{"compound": "tetragonal ZnSnPb₂O₄", "space_group": "I4mm, No. 107", "method": "rev-vdW-DF2", "unit cell volume (16 atoms) [Å³]": 301.2}
{"compound": "GaAlN2", "space_group": "P3m1", "method": "GGA-PBEsol", "cell volume V (4 atoms) [Å³]": 43.68}
{"compound": "CsCl-type silver(I) bromide", "method": "PET-MAD-S 1.6 (machine-learned potential)", "volume of the unit cell (Z = 1) [Å³]": 45.94, "volume per atom [Å³]": 22.97}
{"compound": "rhombohedral cadmium(II) oxide", "space_group": "R3m, No. 160", "method": "PBEsol+D3(BJ)", "volume of the unit cell (hexagonal axes, Z = 12) [Å³]": 376.5, "volume per atom [Å³]": 15.69}
{"compound": "La2Cu6P3", "space_group": "P-62m", "method": "PET-OMat-S (machine-learned potential)", "unit cell volume (11 atoms) [Å³]": 181.1}
{"compound": "KLiWCl6", "space_group": "Pmmm", "method": "r²SCAN+rVV10", "cell volume V (9 atoms) [Å³]": 239.4, "volume per atom [Å³]": 26.60}
{"compound": "orthorhombic SrAlGaS₂Se₂", "space_group": "Ama2, No. 40", "method": "r²SCAN", "volume of the conventional unit cell (Z = 4) [Å³]": 714.1}
{"compound": "UAuSb2", "space_group": "P4/nmm", "method": "PET-OMat-S (machine-learned potential)", "remark": "not the ground state", "unit-cell volume [Å³]": 191.6, "number of atoms in the cell": 8}
{"compound": "MoSn4C5", "space_group": "P3m1", "method": "PET-OMat-S (machine-learned potential)", "volume of the unit cell (10 atoms) [Å³]": 157.1}
{"compound": "Ta2NiS5", "space_group": "Cmcm", "method": "GGA-PBEsol", "unit cell volume (Z = 4) [Å³]": 628.5}
{"compound": "trigonal Hf₂ZrS₄Se₂", "space_group": "P3m1, No. 156", "method": "optPBE-vdW", "volume of the conventional unit cell (Z = 1) [Å³]": 218.7}
{"compound": "HfZrPtTe6", "space_group": "Cm", "method": "rVV10", "unit-cell volume (18 atoms) [Å³]": 546.7}
{"compound": "orthorhombic BeCd₂O₃", "space_group": "Imm2, No. 44", "method": "optB86b-vdW", "unit cell volume (Z = 2) [Å³]": 150.7}
{"compound": "cubic LaInF₆", "space_group": "Fm3̄m, No. 225", "method": "GGA-PBEsol", "volume of the conventional unit cell (Z = 4) [Å³]": 676.9, "volume per atom [Å³]": 21.15}
{"compound": "tetragonal Gd₂Pt₄ZnSi₃", "space_group": "P4̄m2, No. 115", "method": "r²SCAN", "cell volume [Å³]": 175.5, "number of atoms in the cell": 10, "volume per atom [Å³]": 17.55}
{"compound": "orthorhombic Cs₂PdPt₂Se₄", "space_group": "Fmmm, No. 69", "method": "r²SCAN", "cell volume [Å³]": 1074, "number of formula units Z": 4}
{"compound": "orthorhombic CaMoO₃", "method": "vdW-DF3-opt2", "volume of the unit cell [Å³]": 234.2, "number of formula units Z": 4}
{"compound": "AgCuGa2O4", "space_group": "P-6m2", "method": "r²SCAN", "volume of the conventional unit cell [Å³]": 91.44, "number of atoms in the cell": 8}
{"compound": "monoclinic H₃TeCCl₃", "space_group": "P2₁/c, No. 14", "method": "PET-MAD-S 1.6+D3(BJ) (machine-learned potential)", "volume of the conventional unit cell (Z = 4) [Å³]": 601.0}
{"compound": "orthorhombic CaAu₂In₄", "space_group": "Cmmm, No. 65", "method": "r²SCAN", "volume of the conventional unit cell [Å³]": 338.2, "number of atoms in the cell": 14}
{"compound": "orthorhombic BaNiSnGe₂", "space_group": "Fmm2, No. 42", "method": "GGA-PBEsol", "cell volume (20 atoms) [Å³]": 428.6}
{"compound": "BaNiF6", "space_group": "R-3m", "method": "GGA-PBEsol", "conventional cell volume (hexagonal axes) [Å³]": 320.2, "number of formula units Z": 3}
{"compound": "tetragonal V₂W₃Ru", "space_group": "I4₁/amd, No. 141", "method": "r²SCAN", "unit cell volume [Å³]": 351.8, "number of atoms in the cell": 24, "volume per atom [Å³]": 14.66}
{"compound": "orthorhombic LaCu₂Al₁₀", "space_group": "Fmmm, No. 69", "method": "r²SCAN", "volume of the conventional unit cell (Z = 4) [Å³]": 871.0}
{"compound": "elpasolite Rb2NaYF6", "space_group": "Fm-3m", "method": "HSE", "conventional cell volume (40 atoms) [Å³]": 708.4}
{"compound": "monoclinic SrYF₅", "space_group": "C2/m, No. 12", "method": "r²SCAN", "unit cell volume (14 atoms) [Å³]": 276.5, "volume per atom [Å³]": 19.75}
{"compound": "tetragonal Rb₂ZrClBr₅", "space_group": "I4mm, No. 107", "method": "PET-MAD-S 1.6 (machine-learned potential)", "conventional cell volume [Å³]": 606.8, "number of atoms in the cell": 18}
{"compound": "Ga2BAl3N6", "space_group": "P31m", "method": "GGA-PBEsol", "volume of the conventional unit cell (Z = 1) [Å³]": 118.3}
{"compound": "GeTiO4", "space_group": "Cmmm", "method": "PBEsol+U", "volume of the unit cell [Å³]": 122.4, "number of formula units Z": 2}
{"compound": "orthorhombic SrAgBi", "space_group": "Pnma, No. 62", "method": "r²SCAN+rVV10", "volume of the conventional unit cell [Å³]": 345.0, "number of formula units Z": 4}
{"compound": "Zr4CdIn2", "space_group": "Cmmm", "method": "r²SCAN", "unit cell volume (14 atoms) [Å³]": 307.4}
{"compound": "cubic ScPtAgAl", "space_group": "F4̄3m, No. 216", "method": "HSEsol+SOC", "conventional cell volume [Å³]": 260.9, "number of formula units Z": 4}